DFT results

When Zr2Ni2Pd2InAl (P-4m2) is calculated with r²SCAN, the shear modulus is 38.2 GPa, the elastic modulus (E) is 106 GPa, the Poisson ratio (ν) is 0.39, the crystallographic density D$_x$ is 8.46 g/cm³ and the bulk modulus (K) is 157 GPa. When AuPd (Pmma, orthorhombic) is calculated with EAM (force field), the mean atomic volume is 15.9 A^3/atom. When Ti$_{\mathrm{Hf}}$ in HfGeO$_4$ (hafnium germanate) (P4/nbm, tetragonal) (on 1 of 8 sublattice sites) is calculated with r²SCAN+D3(BJ)-ATM (remark: doubtful: it includes the strain energy of another functional's geometry), the substitutional energy is 2.54 eV. We ran PET-MAD-S 1.6+D3(BJ) (machine-learned potential) on Zn4SeSPo2 (I-4) (remark: without LO-TO splitting) and found that its highest optical phonon frequency at Γ is 281 cm-1. We ran r²SCAN+rVV10 on PPd$_2$Sr$_8$ (C2/m, monoclinic) and found that its ρλ figure of merit along the worst transport axis is 49.2 ×10⁻¹⁶ Ω m². We ran OFR2 on rock salt gallium(II) telluride (Fm$\bar{3}$m, cubic) and found that its electronic density of states near the Fermi level (within about 0.2 eV) is 0.391 states/eV per atom and its average band velocity magnitude at E$_F$ is 11.49 10⁵ m/s. We ran r²SCAN on B$_4$UV (Pbam, orthorhombic) and found that its 2p orbital population per B atom (occupied states) is 2.4 and its occupied B 2p band center relative to the Fermi level is -4.26 eV. We ran r²SCAN on Na2PaS3 (C2/m) and found that its electron density-of-states effective mass is 14 m₀, its N$_C$ (300 K) is 1.3e+21 per cm³, its CB1–CB2 separation within the CBM spin channel is 0.01 eV, its valence-band density-of-states effective mass is 30 m₀, its effective density of states in the valence band at 300 K is 4.1e+21 per cm³ and its spacing between the uppermost valence band and the next one of like spin is 2.36 eV.